Computed values

## MnS2 (C2/m)
r²SCAN+rVV10 shifted to the HSE06 gap results
calculated onset above band gap: 0.38 eV
onset of direct absorption at 10 per μm: 1.51 eV
direct absorption at 589 nm: 24 per μm
efficiency of an ideal solar cell 0.5 μm thick by direct absorption: 19.4 %

## LaSnTe3 (C2/m)
r²SCAN+rVV10 shifted to the HSE06 gap results
calculated onset above band gap: 0.74 eV
onset of direct absorption at 10 per μm: 1.83 eV
direct absorption at 589 nm: 27 per μm
efficiency of an ideal solar cell 0.5 μm thick by direct absorption: 6.0 %

## CuAu-ordered copper aluminum diselenide (P-4m2, #115)
r²SCAN+rVV10 shifted to the HSE06 gap results
calculated onset above band gap: 0.14 eV
onset of direct absorption at 10 per μm: 3.77 eV
direct absorption at 589 nm: 0.00 per μm
efficiency of an ideal solar cell 0.5 μm thick by direct absorption: 14.6 %

## Ba2TeSe (P4/mmm, #123)
r²SCAN+rVV10 shifted to the HSE06 gap results
calculated onset above band gap: 0.30 eV
onset of direct absorption at 10 per μm: 2.98 eV
direct absorption at 589 nm: 0.00 per μm
efficiency of an ideal solar cell 0.5 μm thick by direct absorption: 8.3 %

## CsPbSeF (R-3m)
r²SCAN shifted to the HSE06 gap + SOC results
calculated onset above band gap: 0.20 eV
onset of direct absorption at 10 per μm: 1.82 eV
direct absorption at 589 nm: 13 per μm
efficiency of an ideal solar cell 0.5 μm thick by direct absorption: 23.4 %

## LaTcO4Br (C2/m, #12)
r²SCAN shifted to the HSE06 gap results
calculated onset above band gap: 0.07 eV
onset of direct absorption at 10 per μm: 3.68 eV
direct absorption at 589 nm: 0.43 per μm
efficiency of an ideal solar cell 0.5 μm thick by direct absorption: 13.2 %

## CsRbPtSe2 (Imm2, #44)
r²SCAN+rVV10 shifted to the HSE06 gap results
calculated onset above band gap: 0.69 eV
onset of direct absorption at 10 per μm: 3.20 eV
direct absorption at 589 nm: 0.00 per μm
efficiency of an ideal solar cell 0.5 μm thick by direct absorption: 6.1 %

## Zr2FePdSb2 (I-42d, #122)
r²SCAN shifted to the HSE06 gap results
calculated onset above band gap: 0.68 eV
onset of direct absorption at 10 per μm: 1.97 eV
direct absorption at 589 nm: 21 per μm
efficiency of an ideal solar cell 0.5 μm thick by direct absorption: 15.1 %